Computed values

- orthorhombic Ag-Au-Bi compound Ag5Au6Bi in Immm: DFT (r2SCAN) energy above hull 52 meV/atom, cohesive energy 3.11 eV/atom, states at Fermi level 0.28 per eV per atom, unenhanced Sommerfeld coefficient 7.8 mJ/(mol K²), density 14.52 g/cm³, formation energy with spin-orbit coupling 0.002 eV/atom